DFT results

| formula | space group | system | theory | result | expt. |
|---|---|---|---|---|---|
| orthorhombic ScSn | #62 | - | r2SCAN | calculated band gap including spin-orbit coupling 0.00 eV | - |
| Ag14AuTe | Amm2 | - | r2SCAN | calculated band gap including spin-orbit coupling 0.00 eV | - |
| Mg2WN3 | C2/c | - | HSE06 | calculated band gap including spin-orbit coupling 0.00 eV | - |
| LiAmO2 | Pnma | - | r2SCAN | calculated band gap including spin-orbit coupling 0.00 eV | - |
| tetragonal Au2InSr3 | #123 | - | r2SCAN | calculated band gap including spin-orbit coupling 0.00 eV | - |
| tetragonal Au2Sc2Sn | #127 | - | r2SCAN | calculated band gap including spin-orbit coupling 0.00 eV | - |
| trigonal AuNi2Te3 | #164 | - | HSE06 | calculated band gap including spin-orbit coupling 0.00 eV | - |
| Ca2Pt4ZnGe3 | P-4m2 | - | r2SCAN | calculated band gap including spin-orbit coupling 0.00 eV | - |
| Ti2Te3S | Pm | - | r2SCAN+rVV10 | calculated band gap including spin-orbit coupling 0.00 eV | - |
| monoclinic IrMg5 | #12 | - | r2SCAN | calculated band gap including spin-orbit coupling 0.00 eV | - |
| SrZr0.5Hf0.5O3 | #62 | random alloy | HSE06 | calculated band gap including spin-orbit coupling 5.62 eV; calculated minimum vertical gap between the valence and conduction bands 5.65 eV | - |
| orthorhombic AlPt2Sr2Zn | #72 | - | r2SCAN | calculated band gap including spin-orbit coupling 0.00 eV | - |
| rhombohedral Bi3In3Se8 | #166 | - | HSE06 | calculated band gap including spin-orbit coupling 0.00 eV | - |
| InN0.977Sb0.023 | #186 | random alloy | HSE06 | calculated band gap including spin-orbit coupling 0.37 eV | - |
| tetragonal mercury(II) selenide (HgSe) | #136 | - | HSE06 | calculated band gap including spin-orbit coupling 0.00 eV | HgSe (F-43m): band gap = 0.0 eV (zero-gap material) |
| orthorhombic I2ORu | #71 | - | r2SCAN+rVV10 | calculated band gap including spin-orbit coupling 0.00 eV | - |
| orthorhombic CoTaTe4 | #31 | - | HSE06 | calculated band gap including spin-orbit coupling 0.00 eV | - |
| monoclinic SeTe2Y3 | #12 | - | HSE06 | calculated band gap including spin-orbit coupling 0.00 eV | - |
| Bi0.75Sb0.25O2 | #15 | random alloy | HSE06 | calculated band gap including spin-orbit coupling 2.04 eV | - |
| Cu2Zn0.375Mg0.625SiS4 | #31 | random alloy | HSE06 | calculated band gap including spin-orbit coupling 2.83 eV; calculated bandgap bowing coefficient b 0.35 eV | - |
| orthorhombic La5Sn13 | #71 | - | r2SCAN | calculated band gap including spin-orbit coupling 0.00 eV | - |
| triclinic Hf3Mn8Ta | #1 | - | r2SCAN | calculated band gap including spin-orbit coupling 0.00 eV | - |
| Pd4PtAg | Fddd | - | r2SCAN | calculated band gap including spin-orbit coupling 0.00 eV | - |
| orthorhombic Ca2LaPb3Pt2Rh | #38 | - | r2SCAN | calculated band gap including spin-orbit coupling 0.00 eV | - |